Simulation summary

Task: estimate the DFT-r2SCAN result for tetragonal V₂ScYO₈ (I4̄m2).
Answer: mass per unit volume 4.02 g cm⁻³, signed distance to the hull of all other phases (positive above) 17 meV atom⁻¹ and cohesive energy (E_coh) 6.55 eV atom⁻¹

Task: estimate the DFT-r2SCAN result for orthorhombic MnNaGeF₇ (Pnn2).
Answer: net magnetic moment μ 0.00 μ_B/atom

Q: What does DFT-r2SCAN give for orthorhombic AlOCl (Pmmn)?
A: The mass per unit volume is 2.83 g cm⁻³, the signed distance to the hull of all other phases (positive above) is -1 meV atom⁻¹ and the cohesive energy (E_coh) is 5.21 eV atom⁻¹.
In the lab, it shows a density of 2.6 g/cm³ (powder, X-ray density, X-ray diffraction).

Q: What does DFT-r2SCAN give for tetragonal Cu₃Y₄CaLi₂ (P4/mmm)?
A: The highest Γ-point phonon frequency without LO–TO splitting is 314 cm^-1, the lowest optical phonon frequency is 38 cm^-1 and the in-phase vibration frequency of Ca and its periodic replicas is 98 cm^-1.